Calculated properties

compound, symmetry, system, functional, remark, electronic specific heat coefficient [mJ/(mol K²)]
Bi2CoHf3Zr3, #189, +0.5% biaxial strain in the (0001) plane, PBEsol+DMFT, -, 16.146
Fe2Al3, P-3m1, -, PBEsol+DMFT, not the ground state, 47.030
rhombohedral perovskite CuLaO3, -, "+2% uniaxial strain along [11-20], other dimensions held", PBEsol+DMFT, -, 3.795
C15 HfFe2, Fd-3m, -, PBEsol+DMFT, -, 34.53
FeLu3Sb, #123, on the lattice of La3FeSb, PBEsol+DMFT, -, 15.155
CsRb3Rh2Sb4, Amm2, -, PBEsol+DMFT, -, 11.44
IrNi2Si4V2, #156, "+2% uniaxial strain along [0001], other dimensions held", PBEsol+DMFT, -, 40.149
Fe2Ir3Zn, #123, -, PBEsol+DMFT, -, 41.064